First-principles data

Crystal  Symmetry  Case  Theory  AMSET-calculated hole mobility μ_h at 900 K [cm2/V·s]  AMSET hole mobility along the second-best axis at 900 K [cm2/V·s]  Polar optical phonon (POP) fraction of intrinsic hole scattering at 900 K [%]  Hole POP scattering rate at 900 K (undoped crystal) [per ps]  AMSET carrier mobility at a p-type doping level of 10¹⁹ cm⁻³ and T = 900 K [cm2/V·s]  AMSET-predicted p-type electrical conductivity at a carrier density of 10¹⁹ cm⁻³ and T = 900 K [S/cm]
hexagonal antiperovskite Ba3BiN  -  temperature: 900, bands: hse06, carriers: holes, doping: 19  AMSET without the carriers' screening of phonons (r2SCAN's bands fitted to HSE06's, with spin-orbit coupling)  14  17  98  288.4  14  22
NaMgBi  P4/nmm, #129  temperature: 900, bands: hse06, carriers: holes, doping: 19  AMSET without the carriers' screening of phonons (r2SCAN's bands fitted to HSE06's, with spin-orbit coupling)  14  18  92  227.2  13  40